Simulation summary

At the r2SCAN level, hexagonal BiC2GaZr4 (P-6m2) shows a resistivity–mean free path product along the worst axis of 84.1 ×10⁻¹⁶ Ω m².
According to r2SCAN, monoclinic As2Pd8S (C2/m) has a resistivity–mean free path product along the worst axis of 23.8 ×10⁻¹⁶ Ω m².
At the r2SCAN level, Y10Al3Bi3 (P-62m) shows a resistivity–mean free path product along the worst axis of 50.5 ×10⁻¹⁶ Ω m² and a spin polarization of the current of 14 %.
At the r2SCAN level, tetragonal Au4Ga8SiSr (P4mm) shows a resistivity–mean free path product along the worst axis of 37.3 ×10⁻¹⁶ Ω m².
At the r2SCAN level, Ca2Rh2In3 (C2/m) shows a resistivity–mean free path product along the worst axis of 32.5 ×10⁻¹⁶ Ω m².
According to r2SCAN, monoclinic Ge4Hf2Nb3 (P21/c) has a resistivity–mean free path product along the worst axis of 25.2 ×10⁻¹⁶ Ω m².
At the r2SCAN level, orthorhombic AlCaPd (Pbcm) shows a resistivity–mean free path product along the worst axis of 43.6 ×10⁻¹⁶ Ω m².
At the r2SCAN level, tetragonal Pd2PtRh (P4/mmm) shows a resistivity–mean free path product along the worst axis of 5.85 ×10⁻¹⁶ Ω m² and a spin polarization of the current of -6 %.
At the r2SCAN level, monoclinic Au4GaSbSn2 (P2/m) shows a resistivity–mean free path product along the worst axis of 9.68 ×10⁻¹⁶ Ω m².
According to r2SCAN, hexagonal Ce3NiS7Si (P63) has a resistivity–mean free path product along the worst axis of 615 ×10⁻¹⁶ Ω m² and a spin polarization of the current of 100 %.
According to r2SCAN, CrB-type calcium monosilicide has a resistivity–mean free path product along the worst axis of 51.8 ×10⁻¹⁶ Ω m².
According to r2SCAN, Cr2RuIr5 (Amm2) has a resistivity–mean free path product along the worst axis of 8.50 ×10⁻¹⁶ Ω m² and a spin polarization of the current of 36 %.
At the r2SCAN level, orthorhombic MnNi4Pt (Cmmm) shows a resistivity–mean free path product along the worst axis of 11.3 ×10⁻¹⁶ Ω m² and a spin polarization of the current of 69 %.
At the r2SCAN level, orthorhombic Ga6V6Zr (Immm) shows a resistivity–mean free path product along the worst axis of 30.2 ×10⁻¹⁶ Ω m² and a spin polarization of the current of -4 %.
According to r2SCAN, HfRu2Zn (P4/mmm) has a resistivity–mean free path product along the worst axis of 9.30 ×10⁻¹⁶ Ω m².
At the r2SCAN level, ZrPt2Au (I4/mmm) shows a resistivity–mean free path product along the worst axis of 19.5 ×10⁻¹⁶ Ω m².